[r²SCAN with HSE06 band edges] LuYO₂(O₂) (Cm), yttrium vacancy (VY) (remark: further charges may be stable): ZPL (e⁻ capture at q = -2) = 3.43 eV, reorganisation energy λ for electron capture by a centre of charge -2 = 1.23 eV, mean phonon energy Eph for capture of an electron by the -2 charge state = 88 meV, lower bound to the Huang-Rhys S factor for electron capture at a centre in charge state -2 = 13.9, classical electron capture barrier for charge state -2 = 0.99 eV, peak emission energy Eem for electron capture at charge -2 (if radiative) = 2.21 eV
[r²SCAN+SOC] Fe₄Au (I4/m): orbital magnetic moment of gold with spins along c = 0.068 μB, Au orbital moment for magnetization along the a axis = 0.061 μB
[r2SCAN meta-GGA] Y₄GaSb (C2/c): NN Y–Ga separation = 2.98 Å, NN Y–Sb separation = 3.12 Å
[r2SCAN meta-GGA] Hf₅Si₃/InP(001) interface: interfacial energy σ = -0.20 J/m²
[HSE06 hybrid DFT] Mg₂Al₂Te₂S₃ (P-3m1): theoretical smallest valence-to-conduction band separation at the same k-point = 3.65 eV, theoretical band gap with SOC = 2.69 eV, theoretical spin-orbit-corrected direct band-gap energy = 3.56 eV
[r2SCAN meta-GGA] NaAmBO₃ (C2/m): NN B–O separation = 1.38 Å, NN Na–O separation = 2.26 Å, NN Am–O separation = 2.56 Å
[r²SCAN+rVV10 with HSE06 band edges] Ba₂HfSe₂S₂ (I4/mmm), substitutional fluorine impurity at the selenium site (FSe): (1+/0) defect level above the top of the valence band = 1.40 eV, (1+/0) defect level below the bottom of the conduction band = 0.01 eV
[r2SCAN meta-GGA] LaCo₂Ga (R-3m): average Bader volume of La = 25.7 Å³, average Bader volume of Co = 16.4 Å³, average Bader volume of Ga = 19.8 Å³